Simulation summary

Crystal; Symmetry; System; experimental value; Theory; Entropy at 298.15 K [J/(mol K)]
NiAs-type MgSe; -; -; MgSe (rock salt, Fm-3m): standard entropy 62.76 J/(mol K) (298 K); PET-OMAD-S (machine-learned potential); 65.44
2H-GaP; -; -; GaP (sphalerite, F-43m): standard entropy 12.9 cal/(mol K) (298 K, from cell with black phosphorus, emf); PBEsol; 52.82
ScSe; #187; -; -; PET-OMAD-S (machine-learned potential); 61.66
CaLaAsTe; R3m; -; -; PET-OMAD-S (machine-learned potential); 165.08
TiTe; #187; -; -; r2SCAN; 64.10
SrMg2N2; #164; -; -; r2SCAN; 97.15
Pb2SnSe3; #164; -; -; PET-OMAD-S (machine-learned potential); 310.56
NbO; #166; -; NbO (cubic, Pm-3m): standard entropy 48 J/(mol K) (298 K); PBEsol; 42.90
MoPt; #123; -; -; PBEsol; 71.66
Ca2MgTe3; P-3m1; -; -; PET-OMAD-S (machine-learned potential); 239.58
rhombohedral BaTiO3; -; under 5 GPa pressure; BaTiO3 (tetragonal, P4mm) at ambient pressure: standard entropy 108 J/(mol K); PBEsol; 104.55
4H-SiC; -; under 5 GPa pressure; SiC (phase not stated) at ambient pressure: standard entropy 16.6 J/(mol K) (298 K); PBEsol; 16.802
NiAs-type ScTe; P63/mmc; -; -; r2SCAN; 75.16
cinnabar-type HgTe; -; -; HgTe (F-43m): standard entropy 27 cal/(mol K) (298 K); PBEsol; 109.44
Au2Sn; #139; -; -; PBEsol; 156.54
δ-AuSn; P63/mmc; -; standard entropy 23.22 cal/(mol K) (298.15 K); PBEsol; 97.54
trigonal BaSi2; P-3m1; -; -; PET-OMAD-S (machine-learned potential); 96.81
LaSF; #187; -; -; PBEsol; 88.41
Hf2MnRh; #123; -; -; r2SCAN; 135.20
anti-CdI2-type Ti2O; P-3m1; -; -; PBEsol; 58.20
RhB; P-6m2; -; -; PBEsol; 39.36
delafossite AgAlO2; #166; -; -; PBEsol; 71.12
Pb2SSe; #166; -; -; PET-OMAD-S (machine-learned potential); 196.96
ScInTe2; #166; -; -; PET-OMAD-S (machine-learned potential); 182.56